Computed values

Compound, Symmetry, Method, Critical temperature T_c (Coulomb pseudopotential μ* = 0.10) [K], Critical temperature T_c (Coulomb pseudopotential μ* = 0.16) [K]
Ga2Ni3Ca, P6/mmm, DFT (r2SCAN), 0.00, 0.00